First-principles data

Crystal, Symmetry, Theory, B (HSE06) [GPa], G_HSE06 [GPa], Young's modulus E from the HSE06 hybrid functional [GPa]
Ca3Cu8O11, P2/m, HSE06 hybrid DFT, 109, 46, 121
hexagonal BaSrIn4, "P-6m2, no. 187", HSE06 hybrid DFT, 36, 30, 70